DFT results

Calculations on H<sub>2</sub>BOF<sub>3</sub> (P2<sub>1</sub>/c) with r²SCAN+rVV10 yield an energy above hull of 0.0 meV/atom, a cohesive energy of 4.63 eV/atom and a density of 2.21 g/cm³.
With r²SCAN+rVV10, we obtain for C13H10N4O (P-1) an energy above hull of 247 meV/atom, a cohesive energy of 5.22 eV/atom and a density of 1.53 g/cm³.
With r²SCAN+U, we obtain for BaCrF<sub>4</sub> (I4/mcm) an energy above hull of 50 meV/atom and a density of 4.34 g/cm³.
With r²SCAN+U+rVV10, we obtain for CuFeI<sub>4</sub> (I-4) an energy above hull of 56 meV/atom, a density of 4.96 g/cm³ and a formation energy with spin-orbit coupling of -0.234 eV/atom.
Calculations on C8H2Ni2O6 (R-3) with r²SCAN+rVV10 yield an energy above hull of 270 meV/atom, a cohesive energy of 5.76 eV/atom and a density of 1.22 g/cm³.
With r²SCAN+rVV10, we obtain for Pr(ClO<sub>3</sub>)<sub>3</sub>·2H<sub>2</sub>O (P2<sub>1</sub>2<sub>1</sub>2<sub>1</sub>) (remark: 4f levels left out) an energy above hull of 76 meV/atom and a density of 3.11 g/cm³.
With r²SCAN+rVV10, we obtain for Rb3Sc2PuSe6 (C2/m) an energy above hull of 10 meV/atom, a cohesive energy of 4.41 eV/atom, a density of 5.14 g/cm³ and a formation energy with spin-orbit coupling of -1.835 eV/atom.
With DFT (r2SCAN), we obtain for NaBe<sub>2</sub>InF<sub>8</sub> (C2/m) an energy above hull of 36 meV/atom, a cohesive energy of 4.67 eV/atom and a density of 3.31 g/cm³.
Calculations on (H<sub>3</sub>O)PF<sub>6</sub> (P-1) with r²SCAN+rVV10 yield an energy above hull of 0.0 meV/atom, a cohesive energy of 3.90 eV/atom and a density of 2.72 g/cm³.
With r²SCAN+rVV10, we obtain for Au(AsF<sub>6</sub>)F (P2<sub>1</sub>/c) an energy above hull of 10 meV/atom, a cohesive energy of 3.30 eV/atom, a density of 5.18 g/cm³ and a formation energy with spin-orbit coupling of -1.851 eV/atom.
With DFT (r2SCAN), we obtain for Li2Ba2US5 (No. 12) an energy above hull of 0.0 meV/atom, a cohesive energy of 4.79 eV/atom, a density of 4.63 g/cm³ and a formation energy with spin-orbit coupling of -2.042 eV/atom.
With r²SCAN+rVV10, we obtain for C<sub>13</sub>H<sub>11</sub>NO<sub>5</sub> (P-1) an energy above hull of 205 meV/atom, a cohesive energy of 5.19 eV/atom and a density of 1.53 g/cm³.
With DFT (r2SCAN), we obtain for LiAgMgF<sub>4</sub> (Imma) an energy above hull of 82 meV/atom, a cohesive energy of 4.19 eV/atom and a density of 4.08 g/cm³.
Calculations on Rb<sub>2</sub>NpS<sub>3</sub> (C2/m) with r²SCAN+rVV10 yield an energy above hull of 0.0 meV/atom, a cohesive energy of 4.36 eV/atom, a density of 4.73 g/cm³ and a formation energy with spin-orbit coupling of -1.725 eV/atom.
Calculations on Sr<sub>2</sub>CaSnSe<sub>4</sub> (P2/m) with r²SCAN+rVV10 yield an energy above hull of 43 meV/atom, a cohesive energy of 4.40 eV/atom, a density of 4.72 g/cm³ and a formation energy with spin-orbit coupling of -1.850 eV/atom.
With r²SCAN+rVV10, we obtain for C15H13FN2S (P-1) an energy above hull of 220 meV/atom, a cohesive energy of 5.06 eV/atom and a density of 1.47 g/cm³.